G0W0 from r2SCAN (with r2SCAN's spin-orbit coupling added) run on cubic Au3La3Sb4 (I-43d) finished: computed minimum direct band gap (G0W0+SOC) = 0.94 eV, computed energy difference between the lowest direct and fundamental quasiparticle gaps (G₀W₀ including spin–orbit coupling) = 0.16 eV
G0W0 from r2SCAN (with r2SCAN's spin-orbit coupling added) run on orthorhombic Br4Cl2CsRb (Pmn21) finished: computed minimum direct band gap (G0W0+SOC) = 4.80 eV, computed energy difference between the lowest direct and fundamental quasiparticle gaps (G₀W₀ including spin–orbit coupling) = 0.05 eV
G0W0 from r2SCAN (with r2SCAN's spin-orbit coupling added) run on hexagonal ISbTe (P63mc) finished: computed minimum direct band gap (G0W0+SOC) = 0.88 eV, computed energy difference between the lowest direct and fundamental quasiparticle gaps (G₀W₀ including spin–orbit coupling) = 0.02 eV
G0W0 from r2SCAN (with r2SCAN's spin-orbit coupling added) run on monoclinic LuMg2N4Ta (C2) finished: computed minimum direct band gap (G0W0+SOC) = 2.32 eV, computed energy difference between the lowest direct and fundamental quasiparticle gaps (G₀W₀ including spin–orbit coupling) = 0.82 eV
G0W0 from r2SCAN (with r2SCAN's spin-orbit coupling added) run on rhombohedral LuO6Sr2Ta (R-3) finished: computed minimum direct band gap (G0W0+SOC) = 5.70 eV, computed energy difference between the lowest direct and fundamental quasiparticle gaps (G₀W₀ including spin–orbit coupling) = 0.22 eV
G0W0 from r2SCAN (with r2SCAN's spin-orbit coupling added) run on trigonal H6MgSr2 (P-3m1) finished: computed minimum direct band gap (G0W0+SOC) = 5.28 eV, computed energy difference between the lowest direct and fundamental quasiparticle gaps (G₀W₀ including spin–orbit coupling) = 0.41 eV
G0W0 from r2SCAN (with r2SCAN's spin-orbit coupling added) run on rhombohedral Cd5Cl2Te4 (R3m) finished: computed minimum direct band gap (G0W0+SOC) = 1.66 eV, computed energy difference between the lowest direct and fundamental quasiparticle gaps (G₀W₀ including spin–orbit coupling) = 0.00 eV
G0W0 from r2SCAN (with r2SCAN's spin-orbit coupling added) run on trigonal AsI2LaMg (P3m1) finished: computed minimum direct band gap (G0W0+SOC) = 3.05 eV, computed energy difference between the lowest direct and fundamental quasiparticle gaps (G₀W₀ including spin–orbit coupling) = 0.26 eV
G0W0 from r2SCAN (with r2SCAN's spin-orbit coupling added) run on Cs2AuScI6 (P4/mmm) finished: computed minimum direct band gap (G0W0+SOC) = 2.55 eV, computed energy difference between the lowest direct and fundamental quasiparticle gaps (G₀W₀ including spin–orbit coupling) = 1.12 eV
G0W0 from r2SCAN (with r2SCAN's spin-orbit coupling added) run on rhombohedral AlGeSe (R-3m) finished: computed minimum direct band gap (G0W0+SOC) = 1.65 eV, computed energy difference between the lowest direct and fundamental quasiparticle gaps (G₀W₀ including spin–orbit coupling) = 0.04 eV
G0W0 from r2SCAN (with r2SCAN's spin-orbit coupling added) run on PbNb2O6 (P-3) finished: computed minimum direct band gap (G0W0+SOC) = 4.17 eV, computed energy difference between the lowest direct and fundamental quasiparticle gaps (G₀W₀ including spin–orbit coupling) = 0.21 eV
G0W0 from r2SCAN (with r2SCAN's spin-orbit coupling added) run on rhombohedral H6Mg2Os (R-3) finished: computed minimum direct band gap (G0W0+SOC) = 4.96 eV, computed energy difference between the lowest direct and fundamental quasiparticle gaps (G₀W₀ including spin–orbit coupling) = 0.02 eV